r2SCAN gives RhSi (P21/c) a magnetic moment of 0.00 μ_B/atom. r2SCAN gives Fe7Ni intermetallic (Pmmm) (-0.75% biaxial strain in the (001) plane) a magnetic moment of 2.47 μ_B/atom. r2SCAN gives LiGdTe2 (P3m1) (remark: the magnetic order is undecided) a magnetic moment of 1.75 μ_B/atom. TM gives diiron silicide (P-3m1) (+0.5% biaxial strain in the (0001) plane) a magnetic moment of 0.67 μ_B/atom. r2SCAN+rVV10 predicts that CsLi2Cu2Br6 (cesium lithium copper bromide) (P-1) has a magnetic moment of 0.09 μ_B/atom. r2SCAN predicts that Fe4Co8Ga3Ge (iron cobalt gallium germanide) (R-3m) has a magnetic moment of 1.33 μ_B/atom. r2SCAN+rVV10 gives In2SiTe (I-42d) a magnetic moment of 0.00 μ_B/atom. OFR2 predicts that WNiP (P-62m) has a magnetic moment of 0.00 μ_B/atom. r2SCAN gives LaPu2H8 (lanthanum plutonium hydride) (Immm) a magnetic moment of 0.00 μ_B/atom. r2SCAN+rVV10 predicts that C26H24CoN2O12 (P-1) has a magnetic moment of 0.05 μ_B/atom. r2SCAN+rVV10 predicts that YIn7N8 (yttrium indium nitride) (P3m1) has a magnetic moment of 0.00 μ_B/atom. r2SCAN gives Y6FeSn2 (P-62m) a magnetic moment of 0.12 μ_B/atom.